- F-43m AlAs(111)A on F-43m GaP(111)B, fit 3: HSE06 (remark: not checked against measurements) valence band offset ΔE_v (positive if lower in the substrate) 0.11 eV, conduction band offset ΔE_c (positive if lower in the substrate) -0.13 eV
- Cs₈Hg₇CrH₈F₄₈ (space group No. 8): r2SCAN bulk elastic modulus 17 GPa
- Sc₅SnTe₅ (space group No. 12): r2SCAN+rVV10 V/N 27.1 Å³/atom
- La₆MgGe₂S₁₄ (space group No. 143): r2SCAN m_e* 1.10 mₑ
- Nb₃Sb₂Te₅ (space group No. 217), Bi_Te center (4-fold site), 1 in 20: r2SCAN energy of substitution 1.45 eV
- TlH₂PO₃ (space group No. 33), hole transport: r2SCAN + SOC absolute Seebeck coefficient S(T = 300 K) at doping level N = 1e+18 cm⁻³ 666 uV/K, absolute Seebeck coefficient S(T = 300 K) at doping level N = 1e+19 cm⁻³ 467 uV/K, absolute Seebeck coefficient S(T = 300 K) at doping level N = 1e+20 cm⁻³ 269 uV/K, absolute Seebeck coefficient S(T = 300 K) at doping level N = 1e+21 cm⁻³ 87 uV/K
- Sc₂BC₂ (space group No. 139), (110) facet, outermost layer Sc₂BC₂, subsurface Sc₂BC₂: r2SCAN mean in-plane tensile surface stress 1.9 N/m
- ZnGaAlTeSe3 (space group P1): r2SCAN and r2SCAN+rVV10 (remark: signs depend on the cell's orientation) Pockels coefficient r13 0.14 pm/V, Pockels coefficient r33 -0.13 pm/V, Pockels coefficient r61 -0.04 pm/V, Pockels coefficient r32 0.03 pm/V, Pockels coefficient r43 -0.01 pm/V, Pockels coefficient r12 -0.01 pm/V
- CdHgZn₂Se₄ (space group No. 8), -2% uniaxial strain along [100]: Stillinger-Weber (force field) lowest zone-center optical phonon frequency (negative if imaginary) 60.13 1/cm
- FrSnS3 (space group P-1): HSE06 calculated E_g 2.75 eV
- Rb₂AgCuF₆ (space group No. 225): r2SCAN energy above the hull (EAH) 0.0 meV per atom, cohesive energy E_c 3.61 eV per atom, density 5.00 g/cm3
- Pt₅Sn₂ (space group No. 123): MACE-MPA-0 (machine-learned potential) elastic constant C44 49.43 GPa, Hill-averaged Poisson ratio 0.367, longitudinal wave speed c_L in a polycrystal 3.709 km s⁻¹, transverse sound velocity v_t of the polycrystalline aggregate 1.698 km s⁻¹, elastic Debye temperature θ_D 217.3 K